Simulation summary

crystal  symmetry  method  minimum Cr–O interatomic distance [angstrom]  minimum Ta–O interatomic distance [angstrom]  minimum Pd–O interatomic distance [angstrom]
PdCrTaO6  P42nm  r2SCAN+U  1.96  1.96  1.99